When In2Ga5P7 (R3m) is calculated with PET-OMAD-S (machine-learned potential), the unit cell volume (hexagonal axes) is 907.0 Å³ and the number of atoms in the cell is 42.

We ran r²SCAN on Mg$_{2}$Cu$_{2}$Al (Immm) and found that its unit cell volume (Z = 2) is 161.9 Å³.